Crystal; Space group; Case; Method; Result; observed
Ag3Mg2RuO6; C2/m, no. 12; -; r2SCAN; "electron density of states mass 3.4 m_e; effective density of conduction states at 300 K 1.6e+20 per cm³; distance to the next conduction band of its spin 0.02 eV; hole mass 2.0 m_e; hole density of states mass 3.1 m_e; effective density of valence states at 300 K 1.3e+20 per cm³"; -
SrScIn; P4/nmm, no. 129; -; r2SCAN; "plasma frequency 0.46 eV; rms Fermi velocity 1.71 ×10⁵ m/s; resistivity times mean free path 487 ×10⁻¹⁶ Ω m²; lowest plasma frequency 0.45 eV; highest plasma frequency 0.47 eV; resistivity times mean free path along best axis 472 ×10⁻¹⁶ Ω m²"; -
TiMo; Pmma, no. 51; 2/2 superlattice; r2SCAN; density of states within about 0.4 eV of the Fermi level 1.242 states/eV per atom; -
Cs2HgCdBr6; P21/c, no. 14; -; r2SCAN+rVV10; "energy above hull 21 meV/atom; cohesive energy 2.57 eV/atom; density 5.20 g/cm³; formation energy with spin-orbit coupling -1.316 eV/atom"; -
MoN; P63/mmc; +1% uniaxial strain along [0001], other dimensions held; HSE06; calculated band gap 0.0 eV; unstrained MoN (phase not stated): band gap = 0 eV (a metal, no gap)
Sr2SiO4 (strontium orthosilicate); P21/m, no. 11; -; r2SCAN; "energy above hull 97 meV/atom; cohesive energy 6.00 eV/atom; density 4.43 g/cm³"; Sr2SiO4 (orthorhombic, Pnma): density = 4.506 g/cm³
YZr5Al3; P63/mcm, no. 193; -; r2SCAN; "interband ε2 (0.5 eV) 40; interband ε2 (0.75 eV) 19; interband ε2 (1 eV) 21; interband ε2 (1.25 eV) 27; interband ε2 (1.5 eV) 24; interband ε2 (2 eV) 19"; -
Gd2O2Te; I4/mmm; -; r2SCAN; "free path beyond which half of the heat is carried at 300 K by the Boltzmann equation in r2SCAN 6.5 nm; share of the heat-carrying phonons' scattering that is by four-phonon collisions at 300 K by the Boltzmann equation in r2SCAN 9.2 %"; -